First-principles data

formula	symmetry	case	functional	remark	result	measured
NaY2AgSe4	P2/m	at 1 GPa	MS2	-	theoretical Eg (direct) 2.220 eV	-
Lu2O2Te	P-3m1, no. 164	under biaxial strain of -0.5% in the (10-10) plane	HSE	-	theoretical Eg (direct) 1.155 eV; ΔE vs. the undeformed cell 0.609 meV atom⁻¹; average in-plane normal stress (+ tensile, − compressive) -1.095 GPa	-
InSe	C2/m	+1.5% biaxial strain in the (100) plane, other dimensions held	LDA	-	theoretical Eg (direct) 1.052 eV	unstrained InSe (rhombohedral, R3m): smallest direct gap = 1.35 eV
K2Sb2SSe3	P1, no. 1	P = 2 GPa	HSE	-	theoretical Eg (direct) 1.767 eV; directionally averaged hole effective mass (harmonic mean) 0.590 m_e	-
InSc2Y3N6	C2/m, no. 12	uniaxial strain ε = +1.2% along [010]	HSE	-	theoretical Eg (direct) 1.710 eV	-
AlIn7As2Sb6	Pm, no. 6	at the lattice parameters of Ga7AlAs2Sb6	mTASK	doubtful: the cells may differ in a second way, such as a distortion that only some of them made, so their differences needn't come from the stated change	theoretical Eg (direct) 0.807 eV	-
Pb4Cd4S7Se	P3m1	-	r²SCANh	-	theoretical Eg (direct) 1.800 eV	-
ottemannite (tin sesquisulfide)	Pnma, no. 62	-	PBEsol0	-	theoretical Eg (direct) 2.064 eV	-